First-principles data

Within vdW-DF-cx, hexagonal ReB4 (P6_3/mmc, No. 194) is found to have a C33 of 1012 GPa, a C44 of 176 GPa and a C66 of 220 GPa. Within HSE06+D3, Bi2Ga4O9 (Pbam) is found to have a C33 of 229 GPa, a C44 of 71.4 GPa and a C66 of 80.3 GPa.